Calculated properties

Ti2NbGa in P4/mmm was studied in r2SCAN, where its unit-cell volume (Z = 1) equals 65.56 Å³ and its volume per atom equals 16.39 Å³.

Within r2SCAN, TaNi6In in P4/mmm is found to have a unit-cell volume (Z = 1) of 98.08 Å³.

Within r2SCAN, Y3MgO in Pm-3m is found to have a unit-cell volume (5 atoms) of 113.0 Å³ and a volume per atom of 22.60 Å³.

Within HSE06, La2ZnTiO6 in P21/c is found to have a unit-cell volume (Z = 2) of 246.6 Å³.

MgZnSiO4 in Imma was studied in MACE-MPA-0 (machine-learned potential), where its unit-cell volume (28 atoms) equals 278.5 Å³ and its volume per atom equals 9.948 Å³.

Within mBEEF, LiTaOsPb in F-43m is found to have a unit-cell volume of 254.7 Å³ and a number of atoms in the cell of 16.

hexagonal perovskite CsMgCl3 was studied in r2SCAN+rVV10, where its unit-cell volume (Z = 2) equals 272.5 Å³.

TiSi2O6 in C2 was studied in PET-MAD-S 1.6+D3(BJ) (machine-learned potential), where its unit-cell volume equals 250.6 Å³ and its number of formula units Z equals 2.

Sr4As2BrI in R-3m was studied in LDA, where its unit-cell volume (hexagonal axes) equals 767.3 Å³ and its number of formula units Z equals 3.

Cd3(OH)2Br2Cl2 in R-3m was studied in HSE06+D3, where its unit-cell volume (hexagonal axes, 33 atoms) equals 620.1 Å³ and its volume per atom equals 18.79 Å³.

MgHg2ZnTe4 in P-4m2 was studied in MACE-MPA-0 (machine-learned potential), where its unit-cell volume equals 276.9 Å³, its number of formula units Z equals 1 and its volume per atom equals 34.61 Å³.

Within LDA, HgCdSSe in R3m is found to have a unit-cell volume (hexagonal axes, 12 atoms) of 309.7 Å³.

Rb2PbCl4 in C2/m was studied in BEEF-vdW, where its unit-cell volume (Z = 2) equals 489.3 Å³.

Within vdW-DF2, La3BiSe2 in P-3m1 is found to have a unit-cell volume of 203.3 Å³ and a number of formula units Z of 1.

Within HSE06, Li2MgY3S6 in C2/m is found to have a unit-cell volume (24 atoms) of 472.7 Å³.

Within PBE, Co3P in I-4 is found to have a unit-cell volume of 344.3 Å³ and a number of formula units Z of 8.

In4Al2N3As3 in P3m1 was studied in PBEsol, where its unit-cell volume equals 233.9 Å³ and its number of atoms in the cell equals 12.

Within r2SCAN+rVV10, NaCa3S2Br3 in P3m1 is found to have a unit-cell volume (Z = 1) of 250.3 Å³.

Within r2SCAN, KOs2In9 in P6/mmm is found to have a unit-cell volume of 296.3 Å³, a number of formula units Z of 1 and a volume per atom of 24.69 Å³.

Within r2SCAN, quadruple perovskite LaCu3Mn4O12 is found to have a unit-cell volume of 388.0 Å³, a number of atoms in the cell of 40 and a volume per atom of 9.700 Å³.

NaCuMgSnSe4 in I-4 was studied in vdW-DF-C09, where its unit-cell volume (Z = 2) equals 433.1 Å³ and its volume per atom equals 27.07 Å³.

scheelite CaWO4 was studied in PBE, where its unit-cell volume equals 325.5 Å³, its number of atoms in the cell equals 24 and its volume per atom equals 13.56 Å³.

Within HSE06, ZnAgCu in I4mm is found to have a unit-cell volume (6 atoms) of 87.72 Å³.

Within r2SCAN, DyCoGe in Pnma is found to have a unit-cell volume (Z = 4) of 211.8 Å³.

Within r2SCAN+rVV10, KNiRhCl6 in P-31m is found to have a unit-cell volume (Z = 2) of 443.2 Å³.

Within PBE, Sr3HfMoO7 in I4mm is found to have a unit-cell volume (24 atoms) of 344.6 Å³ and a volume per atom of 14.36 Å³.

Within PBEsol, Ba2Cu2STeSe in Cm is found to have a unit-cell volume of 348.6 Å³, a number of atoms in the cell of 14 and a volume per atom of 24.90 Å³.

Within HSE06, Mg9Ni6Ga4O21 in P1 is found to have a unit-cell volume (Z = 1) of 381.6 Å³.

Within PBE+D4, CdZn2O3 in Imm2 is found to have a unit-cell volume of 162.1 Å³, a number of atoms in the cell of 12 and a volume per atom of 13.51 Å³.

Ba2Ag2S3O in Fmmm was studied in PBEsol, where its unit-cell volume (32 atoms) equals 740.5 Å³ and its volume per atom equals 23.14 Å³.

Within HSE06, Na2CuSbS4 in I-42m is found to have a unit-cell volume of 395.3 Å³, a number of formula units Z of 2 and a volume per atom of 24.70 Å³.

Within rSCAN, KZnAs in P-6m2 is found to have a unit-cell volume of 78.66 Å³ and a number of atoms in the cell of 3.